First-principles data

Crystal; Space group; Functional; C44 [GPa]; C55 [GPa]; C66 [GPa]; C15 [GPa]; C25 [GPa]; C35 [GPa]
Mg2Ag3Ga; P2/m; DFT (r2SCAN); 38.4; 12.7; 53.7; -0.8; 0.1; 0.0